Simulation summary

When a-Al0.72B0.28O1.5 is calculated with r²SCAN with HSE06's shift (remark: a learned potential made the glass), the computed band gap energy by the Tauc method is 6.158 eV and the n at 633 nm is 1.621. When MgZn2O3 in I-4m2 (-0.75% biaxial strain in the (110) plane) is calculated with PET-MAD-S 1.6 (machine-learned potential), the average volume per atom is 11.8 A^3/atom. When anatase TiO2 in I41/amd (at 300 K) is calculated with r²SCAN, the median phonon mean free path for heat conduction is 22 nm, the median v_g of heat-carrying phonons is 4.0 km/s and the median phonon scattering time for heat-carrying modes is 4.5 ps. When MgB4 in Pnma, #62 is calculated with r²SCAN + spin-orbit coupling (remark: The undoped crystal's own electrons and holes change the coefficient by 10 μV/K or more up to 10¹⁸ per cm³ at 600 K and up to 10¹⁹ at 900 K, and the second set's often at heavier doping and lower temperature too. Those values hang on the gap, and on giving electrons and holes the same relaxation time. r2SCAN usually makes a gap too narrow. HSE06 gives these bands a gap of 0.67 eV), the intrinsic carrier concentration n_i at T = 300 K is 3.7e+15 cm^-3, the intrinsic carrier concentration n_i at T = 600 K is 7.4e+17 cm^-3 and the intrinsic carrier concentration n_i at T = 900 K is 5.6e+18 cm^-3. We ran r²SCAN on Tb3Ru4Si12 in Cmce, #64 and found that its enthalpy of formation is -0.67 eV per atom. When PdPt2F9 in C2, #5 is calculated with r²SCAN and PBEsol+U, the frequency of the most intense IR-active phonon is 468 cm⁻¹, the I_IR of the strongest band is 1949 km/mol, the infrared intensity sum is 6448 km/mol and the maximum polar-mode LO frequency ω_LO is 608 cm⁻¹. We ran r²SCAN on the (100) surface of Cu15O16 in C2/m and found that its electron work function is 6.32 eV. When AgTe7 in C2, #5 (temperature: 600, bands: hse06, carriers: electrons, doping: 19) is calculated with r²SCAN's bands fitted to HSE06's (with spin-orbit coupling), the E_g of the adopted band structure in HSE06 with spin-orbit interaction is 0.71 eV.